- CaAlO(BO3) (Ccc2, orthorhombic), holes in the valence band: HSE06 + SOC (remark: The holes are so heavy that they may hop rather than move in bands, which the calculation assumes) Seebeck coefficient at 900 K (doping 1e+18 per cm³) 877 μV/K, Seebeck coefficient at 900 K (doping 1e+19 per cm³) 679 μV/K, Seebeck coefficient at 900 K (doping 1e+20 per cm³) 481 μV/K, Seebeck coefficient at 900 K (doping 1e+21 per cm³) 284 μV/K
- Sr6N3ClF2 (P-3m1, trigonal): r2SCAN energy above hull 3 meV/atom, cohesive energy 4.29 eV/atom, density 4.40 g/cm³